{"compound": "ordered Mg0.5Hg0.5S", "space_group": "Pmc21", "method": "r2SCAN", "electron effective mass m* [m₀]": 0.21}
{"compound": "AlGa2Y2N5", "space_group": "R3m", "method": "PBEsol", "electron effective mass m* [m₀]": 0.19}
{"compound": "BaCs2P2O6", "space_group": "R-3m", "method": "r2SCAN", "electron effective mass m* [m₀]": 0.58}
{"compound": "TiNa2CsBr6", "space_group": "P1", "method": "r2SCAN+U+rVV10", "electron effective mass m* [m₀]": 9.30}
{"compound": "RuMgAgF6", "space_group": "P-31c", "method": "r2SCAN", "electron effective mass m* [m₀]": 30.00}
{"compound": "LiRb2CsF4", "space_group": "Imm2", "method": "SG4", "electron effective mass m* [m₀]": 0.49}
{"compound": "Pt2KTe3", "space_group": "R-3m", "method": "r2SCAN+rVV10", "electron effective mass m* [m₀]": 0.27}
{"compound": "Cs2TeS3", "space_group": "P21/c", "method": "r2SCAN+rVV10", "electron effective mass m* [m₀]": 3.20}
{"compound": "Ba2SiSe3S", "space_group": "P21/m", "method": "r2SCAN+rVV10", "electron effective mass m* [m₀]": 0.87}
{"compound": "MgSe", "space_group": "Pm-3n", "method": "r2SCAN+rVV10", "electron effective mass m* [m₀]": 0.30}
{"compound": "Ag2GeTeO6", "space_group": "R3", "method": "r2SCAN+D3(BJ)-ATM", "electron effective mass m* [m₀]": 0.28}
{"compound": "WK4O5", "space_group": "I4", "system": "biaxially strained by +1% in the (110) plane", "method": "r2SCAN", "electron effective mass m* [m₀]": 0.76}
{"compound": "InHOSe", "space_group": "P21/m", "method": "r2SCAN", "electron effective mass m* [m₀]": 0.20}
{"compound": "LiMoO2", "space_group": "C2/m", "method": "r2SCAN+U", "electron effective mass m* [m₀]": 4.60}
{"compound": "C4H6I2N2Zn", "space_group": "Cmcm", "system": "2 GPa", "method": "r2SCAN+D3(BJ)", "remark": "doubtful", "electron effective mass m* [m₀]": 2.19}
{"compound": "Ca2GeTe4", "space_group": "Pnma", "method": "r2SCAN+rVV10", "electron effective mass m* [m₀]": 0.68}
{"compound": "AlAsO4", "space_group": "Fd-3m", "method": "AM05", "electron effective mass m* [m₀]": 0.35}
{"compound": "TaSr3As3O", "space_group": "Pnma", "method": "r2SCAN+rVV10", "electron effective mass m* [m₀]": 0.78}
{"compound": "Tb4N2Te3", "space_group": "Pnna", "method": "r2SCAN+rVV10", "electron effective mass m* [m₀]": 1.20}
{"compound": "NaCsS", "space_group": "P63/mmc", "method": "PBEsol", "electron effective mass m* [m₀]": 0.29}
{"compound": "C6H12Cl2HgN4S3", "space_group": "P-1", "method": "r2SCAN+D3(BJ)", "electron effective mass m* [m₀]": 1.90}
{"compound": "Ta2SrO6", "space_group": "P-31m", "method": "GLLB-SC", "electron effective mass m* [m₀]": 1.96}
{"compound": "MoY6O12", "space_group": "R-3", "method": "r2SCAN", "remark": "doubtful", "electron effective mass m* [m₀]": 6.18}
{"compound": "Rb3Y2NpSe6", "space_group": "C2/m", "method": "r2SCAN+rVV10", "electron effective mass m* [m₀]": 0.57}
{"compound": "MoCaLi2F8", "space_group": "I-4", "method": "r2SCAN+U", "electron effective mass m* [m₀]": 9.00}
{"compound": "SnNa6O5", "space_group": "I4mm", "method": "r2SCAN", "electron effective mass m* [m₀]": 0.37}
{"compound": "Na2HOBr", "space_group": "P21/m", "method": "r2SCAN+D4", "electron effective mass m* [m₀]": 0.38}
{"compound": "RhBaKF6", "space_group": "F-43m", "method": "r2SCAN", "electron effective mass m* [m₀]": 2.30}
{"compound": "Ba2SrIn2AsP3", "space_group": "Cm", "method": "r2SCAN", "electron effective mass m* [m₀]": 0.31}
{"compound": "LaPbS2Cl", "space_group": "P21/m", "method": "r2SCAN+rVV10", "electron effective mass m* [m₀]": 0.55}
{"compound": "TaAlSrBaO6", "space_group": "F-43m", "method": "r2SCAN", "electron effective mass m* [m₀]": 0.88}
{"compound": "LaAlTiO5", "space_group": "C2/c", "method": "r2SCAN", "remark": "doubtful", "electron effective mass m* [m₀]": 3.76}